Simulation summary

1. Cu3NbP4O16(011) in Pm, 2 O termination above P and, on the other side, O termination above O and P: r²SCAN average surface formation energy 0.49 J/m2, directionally averaged mean tensile surface stress f -0.2 N/m
2. La2CP(100) in P1, P termination above La and La and, on the other side, La termination above La and CP: r²SCAN average surface formation energy 0.90 J/m2, directionally averaged mean tensile surface stress f 0.9 N/m
3. SnCdSbAs(110) in Cc, Cd termination above As and, on the other side, Sb termination above Cd, Sb and Sn: r2SCAN+rVV10 average surface formation energy 0.63 J/m2, directionally averaged mean tensile surface stress f 1.1 N/m
4. PbPdYb(11-21) in P-62m, half a layer of Pd termination above Pb and, on the other side, half a layer of Pd termination above 2 Pd: r²SCAN average surface formation energy 0.88 J/m2, directionally averaged mean tensile surface stress f 1.0 N/m
5. beta-V2N in P-31m, (11-21) surface, ending in N over 3 V and, on the other side, ending in 3 V over 2 N: r²SCAN average surface formation energy 2.47 J/m2, directionally averaged mean tensile surface stress f 1.1 N/m
6. LaRh3Si2 in P6/mmm, (11-21) surface, ending in Rh over LaRh2Si2 and, on the other side, ending in LaRh2Si2 over Rh: r²SCAN average surface formation energy 1.61 J/m2, directionally averaged mean tensile surface stress f 2.1 N/m
7. YTiGe in P4/nmm, (101) surface, ending in Y over Y and, on the other side, ending in Ti over 2 Ge: r²SCAN average surface formation energy 1.70 J/m2, directionally averaged mean tensile surface stress f 0.6 N/m
8. MnYBa3S6(10-11) in R-3c, S termination above Mn and, on the other side, S termination above Ba: r2SCAN+rVV10 average surface formation energy 0.81 J/m2, directionally averaged mean tensile surface stress f 0.4 N/m
9. ordered Hf0.875Zr0.125O2(001) in P-1, 2 O termination above 2 Hf, 2 O, 2 O, 2 Hf, 2 O, 2 O and HfZr and, on the other side, 2 O termination above HfZr: r²SCAN average surface formation energy 1.60 J/m2, filled surface-state position with respect to the VB maximum 0.18 eV, directionally averaged mean tensile surface stress f 1.7 N/m
10. Sb16Se3(10-14) in R-3m, Sb termination above Sb, Sb, Se and Sb and, on the other side, Se termination above Sb: r2SCAN+rVV10 average surface formation energy 0.50 J/m2, directionally averaged mean tensile surface stress f 0.8 N/m
11. Sc4C(10-12) in P-3m1, Sc termination above C and Sc and, on the other side, Sc termination above Sc, Sc and Sc: r²SCAN average surface formation energy 1.66 J/m2, directionally averaged mean tensile surface stress f 0.9 N/m
12. NiNb4S8 in P63/mmc, (0001) surface, ending in Ni over 4 S and, on the other side, ending in 4 S over 4 Nb: r²SCAN average surface formation energy 0.49 J/m2, directionally averaged mean tensile surface stress f -0.2 N/m